BaNi2As4 in Immm
functional: r²SCAN
energy above hull: 53 meV/atom
cohesive energy: 3.81 eV/atom
states at Fermi level: 0.27 per eV per atom
unenhanced Sommerfeld coefficient: 4.41 mJ/(mol K²)
density: 6.25 g/cm³

W2AlGe3 in P4mm
functional: r²SCAN
energy above hull: 77 meV/atom
cohesive energy: 5.17 eV/atom
states at Fermi level: 0.33 per eV per atom
unenhanced Sommerfeld coefficient: 4.74 mJ/(mol K²)
density: 11.31 g/cm³
formation energy with spin-orbit coupling: 0.044 eV/atom

Lu6Zn23 in Fm-3m
functional: r²SCAN
energy above hull: 9 meV/atom
cohesive energy: 2.39 eV/atom
states at Fermi level: 0.28 per eV per atom
unenhanced Sommerfeld coefficient: 19.1 mJ/(mol K²)
density: 8.93 g/cm³

La3CoBi in Pm-3m
functional: r2SCAN+rVV10
energy above hull: 65 meV/atom
cohesive energy: 4.57 eV/atom
states at Fermi level: 0.64 per eV per atom
unenhanced Sommerfeld coefficient: 7.50 mJ/(mol K²)
density: 7.72 g/cm³
formation energy with spin-orbit coupling: -0.504 eV/atom